Simulation summary

Calculations on rhombohedral Sc6MoO12 (space group R-3) with PET-OMat-S (machine-learned potential) yield an elastic constant C44 of 88.30 GPa, a VRH Poisson's ratio of 0.304, a polycrystalline longitudinal elastic wave velocity vl of 7.810 km s⁻¹, a transverse wave speed cT in a polycrystalline solid of 4.144 km s⁻¹ and an elastic Debye temperature θD of 609.0 K.

Calculations on tetragonal Pd5ZnAs (space group P4/mmm) with PET-OMat-S (machine-learned potential) yield an elastic constant C44 of 64.30 GPa, a VRH Poisson's ratio of 0.341, a polycrystalline longitudinal elastic wave velocity vl of 4.602 km s⁻¹, a transverse wave speed cT in a polycrystalline solid of 2.264 km s⁻¹ and an elastic Debye temperature θD of 301.6 K.

With DFT (r2SCAN), we obtain for cubic Na3P (space group Pm-3m) an elastic constant C44 of 2.54 GPa, a VRH Poisson's ratio of 0.296, a polycrystalline longitudinal elastic wave velocity vl of 4.838 km s⁻¹, a transverse wave speed cT in a polycrystalline solid of 2.606 km s⁻¹ and an elastic Debye temperature θD of 250.6 K.

Calculations on tetragonal Ta2Mo3 (space group I4/mmm) with SevenNet-0 (machine-learned potential) yield an elastic constant C44 of 41.64 GPa, a VRH Poisson's ratio of 0.416, a polycrystalline longitudinal elastic wave velocity vl of 4.747 km s⁻¹, a transverse wave speed cT in a polycrystalline solid of 1.804 km s⁻¹ and an elastic Debye temperature θD of 238.0 K.

Calculations on WRh2Al (space group I4/mmm) with MACE-MPA-0 (machine-learned potential) yield an elastic constant C44 of 90.18 GPa, a VRH Poisson's ratio of 0.352, a polycrystalline longitudinal elastic wave velocity vl of 5.383 km s⁻¹, a transverse wave speed cT in a polycrystalline solid of 2.574 km s⁻¹ and an elastic Debye temperature θD of 355.2 K.

With SevenNet-0 (machine-learned potential), we obtain for tetragonal Ba2RuCdN (space group P4/mmm) (cell parameters taken from Ba2RuZnN) an elastic constant C44 of 12.44 GPa, a VRH Poisson's ratio of 0.346, a polycrystalline longitudinal elastic wave velocity vl of 3.538 km s⁻¹, a transverse wave speed cT in a polycrystalline solid of 1.715 km s⁻¹ and an elastic Debye temperature θD of 189.5 K.

Calculations on tetragonal BaCuAlSi2 (space group I-4m2) with SevenNet-l3i5 (machine-learned potential) yield an elastic constant C44 of 35.65 GPa, a VRH Poisson's ratio of 0.335, a polycrystalline longitudinal elastic wave velocity vl of 4.841 km s⁻¹, a transverse wave speed cT in a polycrystalline solid of 2.413 km s⁻¹ and an elastic Debye temperature θD of 295.6 K.

With MACE-MPA-0 (machine-learned potential), we obtain for hexagonal Ag3Sn (space group P63/mmc) an elastic constant C44 of 17.90 GPa, a VRH Poisson's ratio of 0.367, a polycrystalline longitudinal elastic wave velocity vl of 3.012 km s⁻¹, a transverse wave speed cT in a polycrystalline solid of 1.380 km s⁻¹ and an elastic Debye temperature θD of 172.0 K.